r2SCAN run on Ba7ZnW8O32 (P1, triclinic) finished: bulk modulus = 52 GPa